Within PET-OMAD-S (machine-learned potential), fcc platinum (Pt) is found to have an α_V/3 (300 K) of 9.472 10⁻⁶/K, a heat-capacity-weighted average of the mode Grüneisen parameters at 300 K of 2.799, a constant-pressure heat capacity at 300 K of 24.74 J/(mol K) and an absolute entropy at 298.15 K of 40.31 J/(mol K). As measured, it has a linear thermal expansion coefficient of 9 10⁻⁶/K (fcc, 293 K), a Grüneisen parameter of 2.54 (fcc), a heat capacity of 25.4 J/(mol K) (300 K) and a standard entropy of 41.63 J/(mol K) (298.15 K).